Formula  System  Functional  Remark  Hole eff. mass (directional harmonic avg.) [m_e]
ceria (cerium dioxide)  +2% uniaxial strain along [111], other dimensions held  PBEsol  doubtful  1.390